trigonal BaNi₂F₆ (P-31m) by r²SCAN+U (remark: the magnetic order is undecided) → magnetic moment per formula unit 4.00 μB
Pd3Pb2Te2 (R-3m) by r²SCAN → magnetic moment per formula unit 0.00 μB
In4Ge2O8(OH)F3 (Pc) by r²SCAN → magnetic moment per formula unit 0.00 μB
Er₂Ti₂O₇ pyrochlore by r²SCAN (remark: 4f moments left out) → magnetic moment per formula unit 0.00 μB